DFT results

[r²SCAN+rVV10 with HSE06 band edges] ordered ZrSe₁.₅S₀.₅ (space group Pmn2₁), sulfur vacancy, optimal growth conditions for forming the defect (remark: further charges may be stable): formation energy with Fermi level in mid gap = 1.62 eV
[r²SCAN with HSE06 band edges] Na₅Hf₂F₁₃ (space group C2/m), sodium vacancy, 4i site at (0.16, 0, 0.43), under the growth conditions most favorable for the defect (remark: further charges may be stable): formation energy with Fermi level in mid gap = -0.91 eV